compound; space group; functional; result
Ti2Ru3RhAl2; P4/mmm; LDA; "cell volume V (Z = 1) 107.0 Å³; volume per atom 13.38 Å³"
CsLi2F3; I4/mmm; r2SCAN; unit cell volume (Z = 2) 161.2 Å³
RbMnTe2; I-4m2; r2SCAN; "unit cell volume 284.2 Å³; number of formula units Z 2"
orthorhombic PdS2; -; r2SCAN; "unit cell volume (Z = 4) 240.7 Å³; volume per atom 20.06 Å³"
Tb4Ni13C4; Cmmm; PBE; "unit-cell volume (Z = 2) 543.5 Å³; volume per atom 12.94 Å³"
Co2Si; P63/mmc; PBEsol; cell volume (Z = 2) 61.85 Å³
Ca5Ga2N4; Cmce; PBEsol; "volume of the unit cell 753.1 Å³; number of atoms in the cell 44"
ZrP; R3m; AM05; unit-cell volume (hexagonal axes, 12 atoms) 216.8 Å³
ordered SnZnSe1.75Te0.25; P3m1; PBEsol; "unit cell volume 457.5 Å³; number of atoms in the cell 16"
K2MgSi4O10; P-1; r2SCAN; unit cell volume (Z = 2) 484.8 Å³
cubic BaZrO3; Pm-3m; MACE-MPA-0+D3(BJ) (machine-learned potential); unit cell volume (5 atoms) 75.86 Å³
La3Ga3Sb2O12; Ia-3d; r2SCAN; "unit cell volume 2290 Å³; number of formula units Z 8"